First-principles data

BiCdSe2Br (No. 12) / r2SCAN shifted to the HSE06 gap+SOC / calculated absorption threshold measured from the band-gap energy: 0.31 eV / photon energy at which the direct absorption coefficient reaches 10 μm⁻¹: 2.21 eV / 589 nm absorption coefficient due to k-conserving transitions: 4.4 per μm / ideal PCE at 0.5 μm absorber thickness (direct transitions only): 21.1 %
amorphous lanthanum hafnium oxynitride (La0.51Hf0.49O1.449N0.198) / r2SCAN with HSE06's shift (remark: a learned potential made the glass) / calculated optical band gap E_g from the Tauc plot: 3.992 eV / index of refraction at 633 nm: 2.156
yttrium silver aluminum germanide Y3AgAl3Ge2 (No. 189) / PBEsol / formation energy per atom: -0.69 eV per atom
MgGePAs (No. 24) / r2SCAN / lowest zone-centre optic mode frequency (negative when imaginary): 94.41 cm-1 / one-third of the trace of the high-frequency dielectric tensor: 9.144 / directionally averaged long-wavelength refractive index: 3.024